Calculated properties

We ran r2SCAN on NaAgZnF4 (Imma) and found that its main component Vzz of the EFG tensor at Zn is -4.45 ×10²¹ V/m², its η of the EFG at Zn is 0.66, its Zn NQCC (absolute value) is 13.1 MHz and its highest pure quadrupole resonance frequency of zinc is 3.68 MHz.
When ordered Ba1.5Sr0.5TcN3 (P-3m1) is calculated with r2SCAN, the main component Vzz of the EFG tensor at Sr is -9.39 ×10²¹ V/m², the η of the EFG at Sr is 0.00, the Sr NQCC (absolute value) is 69.2 MHz, the highest pure quadrupole resonance frequency of strontium is 11.5 MHz, the main component Vzz of the EFG tensor at Tc is 22.7 ×10²¹ V/m² and the η of the EFG at Tc is 0.00.
We ran r2SCAN on amorphous Fe69Si15B11W5 (remark: a learned potential made the glass) and found that its harmonic heat capacity at 100 K is 0.215 J g⁻¹ K⁻¹, its harmonic heat capacity at 150 K is 0.302 J g⁻¹ K⁻¹, its harmonic heat capacity at 200 K is 0.355 J g⁻¹ K⁻¹, its harmonic heat capacity at 250 K is 0.386 J g⁻¹ K⁻¹, its harmonic heat capacity at 300 K is 0.407 J g⁻¹ K⁻¹ and its harmonic heat capacity at 400 K is 0.430 J g⁻¹ K⁻¹.
When ordered SrGa2.5Al1.5 (P-4m2) is calculated with r2SCAN, the absorption cross section per particle volume (C_abs/V) for a small sphere immersed in water, 400 to 700 nm is 9.5 μm²/μm³ and the absorption cross section per particle volume (C_abs/V) for a small sphere immersed in water, 700 to 1350 nm is 4.6 μm²/μm³.
We ran B1WC on ordered GaTe0.5S0.5 (P-3m1) and found that its computed energy band gap is 0.81 eV.
When K3InF4 (Pmn2_1) is calculated with r2SCAN shifted to the HSE06 gap, the photon energy hν at the 1 per micron onset of direct absorption is 4.47 eV, the computed blueshift of the absorption onset from the bandgap is 0.30 eV, the photon energy hν at the 10 per micron onset of direct absorption is 4.48 eV, the direct contribution to the absorption coefficient at 589 nm is 0.00 per μm and the ideal PCE at 0.5 μm absorber thickness (direct transitions only) is 0.0 %.
We ran r2SCAN on CaCu2Zn10 (Fmmm) and found that its bulk modulus B is 89 GPa.
We ran r2SCAN on BaSiO3 (P212121) and found that its frequency of the lowest Γ-point optical mode (negative values denote imaginary frequencies) is 40.68 cm^-1, its average high-frequency dielectric constant is 2.842 and its long-wavelength refractive index n∞ averaged over polarisation directions is 1.686. Experimentally, BaSiO3 (P212121) has a refractive index of 1.67.
We ran r2SCAN on ScGa (I4_1/amd) and found that its Sc 3d electron count per atom (filled states) is 1.7, its mean energy of the filled scandium 3d states measured from the Fermi level is -1.47 eV, its Ga 4s electron count per atom (filled states) is 1.1, its mean energy of the filled gallium 4s states measured from the Fermi level is -6.46 eV, its Ga 4p electron count per atom (filled states) is 2.6 and its mean energy of the filled gallium 4p states measured from the Fermi level is -2.22 eV.
When LaSc2Zr (Pmmm) is calculated with r2SCAN, the electronic density of states at the Fermi level N(EF) is 1.05 per eV per atom.
When IrP2O7 (P-1) (at 300 kelvin) is calculated with r2SCAN, the lattice heat conductivity is 7.2 W/mK, the κ_lat without phonon-isotope scattering is 7.3 W/mK, the κph with boundary scattering for 100 nm grains is 4.6 W/mK, the lattice thermal diffusivity (D_lat) is 3.5 mm²/s, the ρc_v is 2.06 MJ/(m³ K) and the anharmonic phonon linewidth as a percentage of phonon frequency (weighted by heat capacity) is 1.4.
When a neutral vacancy on the silicon sublattice (V_{Si}) in Ca2ZnSi2O7 (P-42_1m) (under silicon-rich conditions) is calculated with r2SCAN, the change in net magnetic moment is 0.0 μ_B.
We ran PET-OMat-S (machine-learned potential) on Ru5Ni (P-6m2) (pressurized to 20 GPa) and found that its frequency of the lowest Γ-point optical mode (negative values denote imaginary frequencies) is 89.61 cm^-1.
We ran r2SCAN on YMg4Ni (Pmma) and found that its shortest Mg–Ni bond length is 2.60 Å and its shortest Y–Ni bond length is 2.75 Å.
When NaCeSe4 (P4/nbm) is calculated with r2SCAN+rVV10, the volume magnetization μ0M is 0.077 T.
We ran r2SCAN on Sr2DyNbO6 (P21/c) (at 300 K) and found that its lattice heat conductivity is 2.8 W/mK, its κ_lat without phonon-isotope scattering is 2.8 W/mK, its κph with boundary scattering for 100 nm grains is 2.2 W/mK, its lattice thermal diffusivity (D_lat) is 1.1 mm²/s, its ρc_v is 2.42 MJ/(m³ K) and its anharmonic phonon linewidth as a percentage of phonon frequency (weighted by heat capacity) is 3.5.
We ran r2SCAN+rVV10 on MoSe2(0001) on a rhombohedral Ga2O3(0001) substrate and found that its work of separation W_sep is 0.459 J/m2, its shortest nearest-neighbor distance across the interface is 2.88 Å and its interface dipole potential step ΔV is -0.769 eV.
We ran r2SCAN+U shifted to the HSE06 gap on V4OF11 (P-1) and found that its refractive index at 589 nm at 43° to the c axis is 1.66, its refractive index at 589 nm for light polarized at 45° to a is 1.68 and its principal refractive index at 589 nm (42° from b) is 1.97.
When a neutral vacancy on the silicon sublattice (V_{Si}) (site 2 of 2) in ordered Ti5Ge1.5Si1.5 (Amm2) (32-atom supercell, referenced to the pure elements) is calculated with r2SCAN+SOC (remark: doubtful: it includes the strain energy of another functional's geometry), the formation energy is 4.17 eV.
We ran r2SCAN with spin–orbit coupling on LaCuW2O8 (P-1) (remark: The undoped crystal's own electrons and holes change the coefficient by 10 μV/K or more up to 10¹⁸ per cm³ at 900 K, and the second set's often at heavier doping and lower temperature too. Those values hang on the gap, and on giving electrons and holes the same relaxation time. r2SCAN usually makes a gap too narrow. HSE06 gives these bands a gap of 2.64 eV) and found that its undoped Seebeck coefficient along the best-conducting direction at 900 K is -147 μV/K, its thermoelectric power of the undoped crystal along its second-best conducting axis at 900 K is 399 μV/K and its intrinsic Seebeck coefficient along the least conductive principal axis at 900 K is -773 μV/K.
We ran r2SCAN+rVV10 with HSE06 band edges on the CdZnTe2(100) [zincblende (110)]/CaPtF6(01-12) heterojunction and found that its VBM of CdZnTe2 relative to CaPtF6 is 3.91 eV and its CBM of CdZnTe2 relative to CaPtF6 is 0.790 eV.
When a vacancy on the gallium sublattice (V_{Ga}) in ordered In0.875Ga0.125P (F-43m) is calculated with r2SCAN+rVV10 with HSE06 band edges (remark: further charges may be stable), the ZPL (e⁻ capture at q = -2) is 0.72 eV, the lattice reorganization energy λ (e⁻ capture, initial q = -2) is 0.13 eV, the avg. phonon energy (e⁻ capture at q = -2) is 22 meV and the emission maximum assuming radiative electron capture by a center of charge -2 is 0.59 eV.
When Ba2NpO2(PO4)2 (C2/m) is calculated with r2SCAN, the energy above the convex hull is 0.0 meV atom⁻¹, the cohesive energy is 5.95 eV atom⁻¹, the theoretical density is 5.20 g/cc and the formation enthalpy with spin-orbit coupling is -3.049 eV atom⁻¹.
We ran r2SCAN+rVV10 on Pd(110) on a TbPO4(100) substrate and found that its shortest nearest-neighbor distance across the interface is 2.09 Å and its interface dipole potential step ΔV is 0.0286 eV.